Computed values

* TaAuCu₂Te₄ (space group P4̄2m, #111), temperature: 600, bands: hse06, carriers: electrons, doping: 19: r2SCAN's bands fitted to HSE06's (with spin-orbit coupling) bandgap of the input band structure (HSE06 with SOC) 1.35 eV
* ordered Sn₀.₅Ge₀.₅Te (space group R3m, #160), temperature: 600, bands: hse06, carriers: electrons, doping: 19: r2SCAN's bands fitted to HSE06's (with spin-orbit coupling) bandgap of the input band structure (HSE06 with SOC) 0.40 eV